- In6S7 (space group P21/m): derived from AMSET without the carriers' screening of phonons (r²SCAN's bands fitted to HSE06's, with spin-orbit coupling), and from the phonons' Boltzmann equation (r²SCAN) peak figure of merit with holes at 600 K for the lattice scaled from 300 K 0.21
- ordered LiIn0.5Al0.5Te2 (space group I-4): derived from AMSET without the carriers' screening of phonons (r²SCAN's bands fitted to HSE06's, with spin-orbit coupling), and from the phonons' Boltzmann equation (r²SCAN+rVV10) peak figure of merit with holes at 600 K for the lattice scaled from 300 K 0.265